First-principles data

KSb in P2<sub>1</sub>/c; r2SCAN+D3; unit cell volume: 596.2 Å³; number of formula units Z: 8
GaLu<sub>2</sub>Ge<sub>2</sub> in P4/mbm; r2SCAN; unit cell volume (10 atoms): 202.1 Å³